DFT results

With DFT (LDA), we obtain for CsTaOBrCl3 (P1) a calculated smallest direct gap of 2.425 eV. With DFT (r2SCAN), we obtain for Au2BiAs (R-3m) a resistivity times mean free path along worst axis of 13.5 ×10⁻¹⁶ Ω m². With hybrid DFT (HSE06), we obtain for a (110)-oriented Al₂Cu₂TeSe₃ surface (C2, #5) (outermost layer Cu, subsurface Se, from the bulk band edges) a surface electron affinity of 3.6 eV. With mBEEF, we obtain for Si6Ge5C (P31m) an energy of mixing from SiC and SiGe in the P63mc structure of 121.0 meV/atom. With vdW-DF2, we obtain for TaTiHf₂O₈ (C2/m, #12) a largest spin moment on one atom of 0.838 μB. Calculations on rock-salt indium(II) telluride with rVV10 yield a TO phonon at Γ of 75.4 cm⁻¹. With DFT (r2SCAN), we obtain for Hf2CuSb3 (P-4m2) a quadrupole coupling size (Cu) of 19.0 MHz and a highest NQR line (Cu) of 9.48 MHz. Calculations on VTiMnSe₄ (Cm, #8) with DFT (r2SCAN) (remark: without LO-TO splitting) yield a highest zone-center phonon of 313 cm⁻¹.